DFT results

crystal	space group	method	lowest optical phonon at the zone centre (negative if imaginary) [cm⁻¹]
cubic BaAsO<sub>3</sub>	Fm-3m, cubic	vdW-DF2	-271.3